Calculated properties

1. Na2LaCeSe4 (P2/m): r2SCAN+rVV10 La 5d electron count per atom (filled states) 1.8, La 4f electron count per atom (filled states) 0.2, centre of gravity of the occupied La 4f states with respect to the top of the valence band -2.13 eV, Ce 5d electron count per atom (filled states) 1.7, Ce 4f electron count per atom (filled states) 1.2, centre of gravity of the occupied Ce 4f states with respect to the top of the valence band -0.22 eV
2. monoclinic C$_{4}$H$_{12}$I$_{4}$PtS$_{2}$ (P2$_{1}$/c): r2SCAN+rVV10 I 5p electron count per atom (filled states) 5.3, centre of gravity of the occupied I 5p states with respect to the top of the valence band -1.25 eV
3. Pr3Cu3Sb4 (I-43d): r2SCAN Sb 5p electron count per atom (filled states) 3.8, centre of gravity of the occupied Sb 5p states with respect to the top of the valence band -2.58 eV
4. trigonal Ba$_{3}$Si$_{6}$O$_{12}$N$_{2}$ (P-3): r2SCAN Ba 5p electron count per atom (filled states) 5.9, centre of gravity of the occupied Ba 5p states with respect to the top of the valence band -10.27 eV, Si 3p electron count per atom (filled states) 1.0, centre of gravity of the occupied Si 3p states with respect to the top of the valence band -4.65 eV, O 2p electron count per atom (filled states) 5.2, centre of gravity of the occupied O 2p states with respect to the top of the valence band -2.63 eV
5. orthorhombic C$_{4}$H$_{7}$NO$_{5}$ (P2$_{1}$2$_{1}$2$_{1}$): r2SCAN+rVV10 N 2p electron count per atom (filled states) 4.1, centre of gravity of the occupied N 2p states with respect to the top of the valence band -5.37 eV
6. monoclinic cesium actinium fluoride Cs$_{5}$Ac$_{2}$F$_{12}$ (C2/m): r2SCAN F 2p electron count per atom (filled states) 5.6, occupied F 2p band center relative to the Fermi level -0.89 eV
7. tetragonal intermetallic Ti$_{3}$Ir$_{2}$Pd (P4/mmm): r2SCAN Ti 3d electron count per atom (filled states) 2.8, occupied Ti 3d band center relative to the Fermi level -2.53 eV, Ir 5d electron count per atom (filled states) 7.9, occupied Ir 5d band center relative to the Fermi level -3.75 eV, Pd 4d electron count per atom (filled states) 9.3, occupied Pd 4d band center relative to the Fermi level -3.79 eV
8. orthorhombic intermetallic Ni$_{3}$Pd$_{3}$Sn$_{2}$ (Pmmm): r2SCAN Sn 5p electron count per atom (filled states) 2.7, occupied Sn 5p band center relative to the Fermi level -4.32 eV
9. monoclinic Sn(HF$_{2}$)F$_{3}$ (C2/c): r2SCAN+rVV10 F 2p electron count per atom (filled states) 5.6, centre of gravity of the occupied F 2p states with respect to the top of the valence band -1.79 eV
10. Ba2Mn(AsO4)2 (P-1): r2SCAN+U Ba 5p electron count per atom (filled states) 5.9, centre of gravity of the occupied Ba 5p states with respect to the top of the valence band -11.80 eV, Mn 3d electron count per atom (filled states) 5.2, centre of gravity of the occupied Mn 3d states with respect to the top of the valence band -2.80 eV, As 4s electron count per atom (filled states) 0.5, centre of gravity of the occupied As 4s states with respect to the top of the valence band -9.19 eV
11. monoclinic BiSbTe$_{3}$ (P2$_{1}$/m): r2SCAN+rVV10 Bi 6s electron count per atom (filled states) 2.0, centre of gravity of the occupied Bi 6s states with respect to the top of the valence band -10.92 eV, Bi 6p electron count per atom (filled states) 2.6, Sb 5s electron count per atom (filled states) 1.9, centre of gravity of the occupied Sb 5s states with respect to the top of the valence band -8.73 eV, Sb 5p electron count per atom (filled states) 2.7
12. SrRhIrP2 (I-4m2): r2SCAN Rh 4d electron count per atom (filled states) 8.1, occupied Rh 4d band center relative to the Fermi level -3.96 eV, Ir 5d electron count per atom (filled states) 7.8, occupied Ir 5d band center relative to the Fermi level -4.24 eV, P 3p electron count per atom (filled states) 3.8, occupied P 3p band center relative to the Fermi level -4.97 eV
13. monoclinic C$_{13}$H$_{12}$N$_{4}$O$_{3}$S (P2$_{1}$/m): r2SCAN+rVV10 N 2p electron count per atom (filled states) 3.2, centre of gravity of the occupied N 2p states with respect to the top of the valence band -5.43 eV, S 3p electron count per atom (filled states) 3.7, centre of gravity of the occupied S 3p states with respect to the top of the valence band -3.87 eV
14. tetragonal intermetallic ZrNb (P4/nmm): r2SCAN Zr 4d electron count per atom (filled states) 3.1, occupied Zr 4d band center relative to the Fermi level -1.40 eV, Nb 4d electron count per atom (filled states) 4.3, occupied Nb 4d band center relative to the Fermi level -1.64 eV
15. monoclinic Sc$_{4}$Sb$_{2}$PSe (P2/m): r2SCAN P 3p electron count per atom (filled states) 4.2, occupied P 3p band center relative to the Fermi level -3.39 eV, Se 4p electron count per atom (filled states) 4.8, occupied Se 4p band center relative to the Fermi level -4.90 eV
16. cubic Ni$_{6}$Ge$_{2}$H (Fm-3m): r2SCAN Ni 3d electron count per atom (filled states) 8.9, occupied Ni 3d band center relative to the Fermi level -2.31 eV, Ge 4s electron count per atom (filled states) 1.5, occupied Ge 4s band center relative to the Fermi level -10.18 eV, Ge 4p electron count per atom (filled states) 3.1, occupied Ge 4p band center relative to the Fermi level -5.13 eV
17. tetragonal barium rhodium platinum antimonide Ba$_{2}$Rh$_{3}$PtSb$_{4}$ (P-4m2): r2SCAN Ba 5p electron count per atom (filled states) 6.0, occupied Ba 5p band center relative to the Fermi level -13.32 eV, Rh 4d electron count per atom (filled states) 8.6, occupied Rh 4d band center relative to the Fermi level -2.27 eV, Pt 5d electron count per atom (filled states) 9.2, occupied Pt 5d band center relative to the Fermi level -3.38 eV
18. RhPtZn4Si2 (P-6m2): r2SCAN Rh 4d electron count per atom (filled states) 8.6, occupied Rh 4d band center relative to the Fermi level -3.73 eV, Pt 5d electron count per atom (filled states) 9.1, occupied Pt 5d band center relative to the Fermi level -5.22 eV, Zn 3d electron count per atom (filled states) 10, occupied Zn 3d band center relative to the Fermi level -8.06 eV
19. tetragonal intermetallic FePd$_{6}$Sn (P4/mmm): r2SCAN Fe 3d electron count per atom (filled states) 6.3, occupied Fe 3d band center relative to the Fermi level -4.11 eV, Pd 4d electron count per atom (filled states) 9.3, occupied Pd 4d band center relative to the Fermi level -2.80 eV, Sn 5s electron count per atom (filled states) 1.4, occupied Sn 5s band center relative to the Fermi level -7.68 eV
20. orthorhombic intermetallic LaAg$_{6}$In$_{6}$ (Immm): r2SCAN In 5s electron count per atom (filled states) 1.2, occupied In 5s band center relative to the Fermi level -5.61 eV, In 5p electron count per atom (filled states) 2.2, occupied In 5p band center relative to the Fermi level -3.13 eV
21. monoclinic intermetallic Mg$_{2}$In$_{3}$Bi$_{4}$ (C2/m): r2SCAN+rVV10 In 5s electron count per atom (filled states) 1.5, occupied In 5s band center relative to the Fermi level -4.43 eV, In 5p electron count per atom (filled states) 1.6, Bi 6s electron count per atom (filled states) 1.8, occupied Bi 6s band center relative to the Fermi level -10.75 eV, Bi 6p electron count per atom (filled states) 3.5
22. monoclinic magnesium vanadium oxide MgV$_{4}$O$_{8}$ (Pm): r2SCAN+U V 3d electron count per atom (filled states) 3.0, centre of gravity of the occupied V 3d states with respect to the top of the valence band -3.50 eV, O 2p electron count per atom (filled states) 5.0, centre of gravity of the occupied O 2p states with respect to the top of the valence band -4.69 eV
23. FeCo2Al4 (I4/mmm): r2SCAN Fe 3d electron count per atom (filled states) 7.1, occupied Fe 3d band center relative to the Fermi level -1.85 eV, Co 3d electron count per atom (filled states) 8.1, occupied Co 3d band center relative to the Fermi level -1.84 eV, Al 3p electron count per atom (filled states) 2.2, occupied Al 3p band center relative to the Fermi level -3.87 eV
24. Y2HfIr2In3 (Amm2): r2SCAN In 5s electron count per atom (filled states) 1.1, occupied In 5s band center relative to the Fermi level -5.87 eV, In 5p electron count per atom (filled states) 2.2, occupied In 5p band center relative to the Fermi level -2.72 eV
25. tetragonal intermetallic NdRhIn$_{5}$ (P4/mmm): r2SCAN Nd 5d electron count per atom (filled states) 2.6, occupied Nd 5d band center relative to the Fermi level -2.40 eV, Rh 4d electron count per atom (filled states) 8.5, occupied Rh 4d band center relative to the Fermi level -2.53 eV, In 5s electron count per atom (filled states) 1.1, occupied In 5s band center relative to the Fermi level -5.83 eV
26. monoclinic radium lanthanum bromide RaLa$_{2}$Br$_{8}$ (C2/m): r2SCAN+rVV10 La 5d electron count per atom (filled states) 1.6, La 4f electron count per atom (filled states) 0.2, centre of gravity of the occupied La 4f states with respect to the top of the valence band -1.27 eV, Br 4p electron count per atom (filled states) 5.5, centre of gravity of the occupied Br 4p states with respect to the top of the valence band -1.61 eV
27. tetragonal intermetallic Ta$_{4}$CoZn (P4/mcc): r2SCAN Ta 5d electron count per atom (filled states) 4.1, occupied Ta 5d band center relative to the Fermi level -2.01 eV, Co 3d electron count per atom (filled states) 7.8, occupied Co 3d band center relative to the Fermi level -2.34 eV, Zn 3d electron count per atom (filled states) 9.9, occupied Zn 3d band center relative to the Fermi level -7.36 eV
28. tetragonal strontium iridium nitride SrIrN (P4$_{2}$/mmc): r2SCAN Ir 5d electron count per atom (filled states) 7.7, occupied Ir 5d band center relative to the Fermi level -2.51 eV, N 2p electron count per atom (filled states) 4.2, occupied N 2p band center relative to the Fermi level -4.86 eV
29. tetragonal intermetallic ZnGa$_{2}$Al (P4/mmm): r2SCAN Zn 3d electron count per atom (filled states) 9.9, occupied Zn 3d band center relative to the Fermi level -7.90 eV, Ga 4s electron count per atom (filled states) 1.2, occupied Ga 4s band center relative to the Fermi level -5.86 eV, Ga 4p electron count per atom (filled states) 2.2, occupied Ga 4p band center relative to the Fermi level -4.49 eV
30. orthorhombic potassium silver cadmium selenide KAgCdSe$_{2}$ (Cmme): r2SCAN+rVV10 K 3p electron count per atom (filled states) 6.0, centre of gravity of the occupied K 3p states with respect to the top of the valence band -13.92 eV, Ag 4d electron count per atom (filled states) 9.8, centre of gravity of the occupied Ag 4d states with respect to the top of the valence band -3.64 eV, Cd 4d electron count per atom (filled states) 10, centre of gravity of the occupied Cd 4d states with respect to the top of the valence band -8.26 eV
31. monoclinic intermetallic Sr$_{8}$Pd$_{2}$Au (C2/m): r2SCAN Pd 4d electron count per atom (filled states) 9.8, occupied Pd 4d band center relative to the Fermi level -2.84 eV, Au 5d electron count per atom (filled states) 9.9, occupied Au 5d band center relative to the Fermi level -5.06 eV
32. tetragonal intermetallic V$_{2}$Fe$_{2}$Au (P4/mbm): r2SCAN V 3d electron count per atom (filled states) 4.0, occupied V 3d band center relative to the Fermi level -2.03 eV, Fe 3d electron count per atom (filled states) 6.8, occupied Fe 3d band center relative to the Fermi level -2.65 eV, Au 5d electron count per atom (filled states) 9.6, occupied Au 5d band center relative to the Fermi level -5.18 eV